tetragonal BaS2 (I4/mcm); DFT (r2SCAN); unit cell volume 332.3 Å³; number of atoms in the cell 12
LiFe5O8 (P4332); r²SCAN+U; cell volume (56 atoms) 580.7 Å³
NaPrSnS3 (P3m1); r²SCAN+rVV10; unit cell volume 149.7 Å³; number of formula units Z 1
trigonal Os3WTi2 (P-3m1); DFT (r2SCAN); conventional cell volume (6 atoms) 88.62 Å³; volume per atom 14.77 Å³
monoclinic Mn3Cr3P2 (C2); DFT (PBE); volume of the unit cell 359.7 Å³; number of atoms in the cell 32
orthorhombic InGaSb2Te6 (Imm2); DFT (PBEsol); unit-cell volume 587.1 Å³; number of atoms in the cell 20
triclinic Mn2O5P (P-1); r²SCAN+U; volume of the unit cell 189.6 Å³; number of formula units Z 2; volume per atom 11.85 Å³
orthorhombic ZnSr3O4 (Amm2); DFT (PBEsol) (remark: doubtful: two programs disagree under PBEsol); cell volume V 305.9 Å³; number of formula units Z 2; volume per atom 19.12 Å³
triclinic IrCo3 (P-1); DFT (r2SCAN); cell volume V (Z = 4) 188.5 Å³
tetragonal Ru2ReSb (I4/mmm); HISS; cell volume 120.6 Å³; number of atoms in the cell 8
trigonal ZnCd3S2Te2 (P3m1); DFT (r2SCAN); cell volume V 226.6 Å³; number of formula units Z 1
monoclinic Pb2CoI6 (C2/m); DFT-LDA; unit cell volume (Z = 2) 641.3 Å³
rhombohedral Hg2AsBr (R3m); RPBE; unit-cell volume (hexagonal axes) 454.2 Å³; number of formula units Z 3
orthorhombic NiCa2LiN2 (Pmmm); DFT (r2SCAN); unit-cell volume (6 atoms) 90.72 Å³
monoclinic Zn2Cd3S3Te2 (Cm); PET-OMat-S (machine-learned potential); unit cell volume 545.1 Å³; number of formula units Z 2; volume per atom 27.26 Å³
monoclinic In4SeS3 (Pm); SevenNet-0+D3(BJ) (machine-learned potential); unit cell volume 217.6 Å³; number of formula units Z 1; volume per atom 27.20 Å³
orthorhombic CdCu2SiS2Te2 (Fmm2); HISS+SOC; unit-cell volume 749.0 Å³; number of formula units Z 4
orthorhombic Cd2STe (Pmc2_1); SevenNet-0+D3(BJ) (machine-learned potential); cell volume 235.8 Å³; number of atoms in the cell 8; volume per atom 29.48 Å³
YRh4Si4 (I4/mmm); DFT (r2SCAN); unit cell volume 263.7 Å³; number of formula units Z 2
C14 Mn2Ti; PBE+D3; unit-cell volume (Z = 4) 147.2 Å³
AgInTe2 (P3m1); DFT-LDA; unit-cell volume 130.9 Å³; number of atoms in the cell 4
orthorhombic Ga4Fe6Si3Ge5 (Amm2); DFT (r2SCAN); volume of the unit cell 470.0 Å³; number of atoms in the cell 36; volume per atom 13.06 Å³
cubic Laves phase Mn2U; SevenNet-l3i5 (machine-learned potential); volume of the unit cell 351.3 Å³; number of atoms in the cell 24; volume per atom 14.64 Å³
tetragonal AlGa2Cu3 (P4/mmm); r²SCAN-L; unit cell volume 81.05 Å³; number of formula units Z 1; volume per atom 13.51 Å³
tetragonal WSnO5 (I4mm); DFT (PBEsol); volume of the conventional unit cell (14 atoms) 261.7 Å³
layered perovskite RuSr2O4 (I4/mmm); DFT (r2SCAN); cell volume V 192.2 Å³; number of formula units Z 2
cubic Cs3TeF (Pm-3m); PET-OMAD-S+D3(BJ) (machine-learned potential); volume of the unit cell (Z = 1) 179.8 Å³
zinc blende GaN; GFN1-xTB (tight binding); cell volume V (Z = 4) 103.3 Å³; volume per atom 12.91 Å³
rhombohedral MoK3O5 (R-3m); DFT (r2SCAN); cell volume (hexagonal axes, 54 atoms) 1103 Å³
TiTaWAl5 (P4/mmm); optB86b-vdW; volume of the conventional unit cell 126.7 Å³; number of formula units Z 1
triclinic C2H7N3O2 (P-1); r²SCAN+D4; cell volume 215.1 Å³; number of formula units Z 2; volume per atom 7.681 Å³
antiperovskite SnSr3O; DFT-LDA; unit cell volume (5 atoms) 126.9 Å³; volume per atom 25.37 Å³